According to r²SCAN+rVV10, LiAs<sub>2</sub>O<sub>3</sub>Cl (P6mm, no. 183) has a volume of the unit cell (Z = 1) of 111.8 Å³.

At the PBE level, rock-salt NaF shows a volume of the unit cell of 103.5 Å³ and a number of atoms in the cell of 8.

At the rev-vdW-DF2 level, B82-Zr<sub>2</sub>Al shows a volume of the unit cell of 123.6 Å³ and a number of atoms in the cell of 6.

At the PET-OMAD-S (machine-learned potential) level, CuAu-ordered Ga2PAs (P-4m2) shows a volume of the unit cell (4 atoms) of 85.48 Å³ and a volume per atom of 21.37 Å³.

According to r2SCAN, ordered SrMg<sub>0.5</sub>Zn<sub>1.5</sub>Ga<sub>2</sub> (P-4m2, no. 115) has a volume of the unit cell of 210.1 Å³ and a number of atoms in the cell of 10.

According to PBE, TiGeSi (C2/c, no. 15) has a volume of the unit cell (Z = 4) of 181.8 Å³.

According to rev-vdW-DF2, Pd2ZrSn (Fm-3m) has a volume of the unit cell (Z = 4) of 286.9 Å³.

At the HSEsol level, ZnIn2Te4 (I-4) shows a volume of the unit cell of 459.6 Å³, a number of atoms in the cell of 14 and a volume per atom of 32.83 Å³.

According to r2SCAN, TlInSe (C2/m, no. 12) has a volume of the unit cell of 365.6 Å³ and a number of atoms in the cell of 12.

According to PBEsol, PbOSe (P2<sub>1</sub>3, no. 198) has a volume of the unit cell of 231.7 Å³ and a number of atoms in the cell of 12.

At the PBEsol level, Cu<sub>2</sub>GeSe<sub>3</sub> (P31m, no. 157) shows a volume of the unit cell of 256.3 Å³ and a number of atoms in the cell of 12.

According to PBEsol, URuAl5 (P4/mmm) (remark: not the ground state) has a volume of the unit cell of 123.8 Å³ and a number of formula units Z of 1.

At the PBE level, LiAgCu (Imma, no. 74) shows a volume of the unit cell of 199.0 Å³ and a number of atoms in the cell of 12.

According to r2SCAN, Sr2Cu2Ga (C2/c) has a volume of the unit cell of 482.6 Å³, a number of atoms in the cell of 20 and a volume per atom of 24.13 Å³.

At the MACE-MPA-0 (machine-learned potential) level, Y<sub>2</sub>CoGa<sub>8</sub> (P4/mmm, no. 123) shows a volume of the unit cell (11 atoms) of 201.2 Å³.

At the r²SCAN+U level, CrTcOF<sub>5</sub> (Pc, no. 7) shows a volume of the unit cell (Z = 2) of 197.6 Å³.

At the PET-OMAD-S (machine-learned potential) level, Mo<sub>3</sub>TiC<sub>2</sub>Sn<sub>2</sub> (P3m1, no. 156) shows a volume of the unit cell of 115.4 Å³ and a number of atoms in the cell of 8.

According to r²SCAN+rVV10, C<sub>14</sub>H<sub>16</sub>N<sub>2</sub>O<sub>6</sub>S<sub>2</sub> (P2<sub>1</sub>/c, no. 14) has a volume of the unit cell (Z = 2) of 788.8 Å³.

According to r2SCAN, TaIrGe (F-43m) has a volume of the unit cell of 214.2 Å³ and a number of atoms in the cell of 12.

At the PBEsol level, B1 SiC shows a volume of the unit cell (8 atoms) of 66.40 Å³ and a volume per atom of 8.300 Å³.

According to PBEsol, Rb<sub>2</sub>CuSbBr<sub>6</sub> (P-3m1, no. 164) has a volume of the unit cell of 311.8 Å³, a number of atoms in the cell of 10 and a volume per atom of 31.18 Å³.

At the PBEsol+D3 level, K<sub>2</sub>SCl<sub>4</sub>IBr (I4, no. 79) (remark: doubtful) shows a volume of the unit cell of 488.4 Å³ and a number of formula units Z of 2.

At the AM05 level, Pb<sub>5</sub>Bi<sub>2</sub>OSe (P4/mmm, no. 123) shows a volume of the unit cell of 270.1 Å³ and a number of formula units Z of 1.

According to r2SCAN, ScRhCuAl (F-43m, no. 216) has a volume of the unit cell of 237.8 Å³ and a number of atoms in the cell of 16.

At the HSEsol level, omega-phase Ti shows a volume of the unit cell of 49.35 Å³, a number of atoms in the cell of 3 and a volume per atom of 16.45 Å³.

At the PET-OMat-S+D3(BJ) (machine-learned potential) level, Cs3Ag3P2 (R-3m) shows a volume of the unit cell (hexagonal axes) of 747.5 Å³ and a number of formula units Z of 3.

At the SCAN+rVV10 level, Mg<sub>3</sub>PtGa<sub>3</sub>Ge<sub>2</sub> (P-62m, no. 189) shows a volume of the unit cell (Z = 1) of 154.6 Å³ and a volume per atom of 17.18 Å³.

At the r²SCAN+rVV10+SOC level, BaCa<sub>2</sub>Pb<sub>3</sub>S<sub>6</sub> (C2/m, no. 12) shows a volume of the unit cell of 630.3 Å³, a number of formula units Z of 2 and a volume per atom of 26.26 Å³.

At the r²SCAN+D3(BJ)-ATM level, BaHSCl (P6<sub>3</sub>mc, no. 186) shows a volume of the unit cell of 204.2 Å³ and a number of atoms in the cell of 8.

At the rev-vdW-DF2 level, Cr<sub>2</sub>OTeI<sub>2</sub> (Pmm2, no. 25) shows a volume of the unit cell (Z = 1) of 151.7 Å³.

At the r2SCAN level, AlMoF<sub>6</sub> (R-3, no. 148) shows a volume of the unit cell (hexagonal axes, 24 atoms) of 294.7 Å³.

At the MACE-MPA-0 (machine-learned potential) level, ScPdAg<sub>4</sub> (F-43m, no. 216) shows a volume of the unit cell (24 atoms) of 449.6 Å³.